{"compound": "rhombohedral BiBaO3", "method": "HSE06", "ΔH_f [eV per atom]": -1.84}
{"compound": "SeIBr", "space_group": "Cm, no. 8", "method": "HSE06", "calculated band gap [eV]": 1.54}
{"compound": "AlTlAg2S4", "space_group": "I-4, no. 82", "system": "substitutional germanium on the aluminum site (GeAl), 1 in 4", "method": "LDA", "remark": "doubtful: it includes the strain energy of another functional's geometry", "energy of substitution [eV]": 2.60}
{"compound": "Ir4PrB4", "space_group": "P42/n, no. 86", "method": "r2SCAN", "DOS(E_F) [per eV per atom]": 0.26}